First-principles data

crystal & space group & functional & result \\
\hline
xenotime-type europium arsenate & - & r²SCAN & mass density 5.85 g/cm3; ΔE vs. competing phases 9 meV atom⁻¹; atomisation energy per atom 5.03 eV atom⁻¹ \\
BiLiTe₂ & I4₁/amd & rev-vdW-DF2 & mass density 6.57 g/cm3; ΔE vs. competing phases 42 meV atom⁻¹ \\
NbHg₃F₆ & P3̄1m & r²SCAN+rVV10 & mass density 8.20 g/cm3; ΔE vs. competing phases -26 meV atom⁻¹; atomisation energy per atom 3.77 eV atom⁻¹; density of states at the Fermi level 0.08 per eV per atom \\
Be₃CuNa₂P₃ & P6̄m2 & r²SCAN+rVV10 & mass density 2.55 g/cm3; ΔE vs. competing phases 62 meV atom⁻¹; atomisation energy per atom 3.60 eV atom⁻¹ \\
Co2ReO6 & P42/mnm & r²SCAN & mass density 7.86 g/cm3; ΔE vs. competing phases 76 meV atom⁻¹; atomisation energy per atom 5.26 eV atom⁻¹ \\
GaNi₄Y & Cmmm & r²SCAN & mass density 7.90 g/cm3; ΔE vs. competing phases -28 meV atom⁻¹; atomisation energy per atom 4.73 eV atom⁻¹; density of states at the Fermi level 0.47 per eV per atom \\
Au₂GdLa & Fm3̄m & r²SCAN & mass density 11.31 g/cm3; ΔE vs. competing phases 73 meV atom⁻¹; atomisation energy per atom 4.52 eV atom⁻¹; density of states at the Fermi level 0.65 per eV per atom \\
Al₃Au₃OsRu & P4mm & PBEsol & mass density 13.52 g/cm3; density of states at the Fermi level 0.39 per eV per atom \\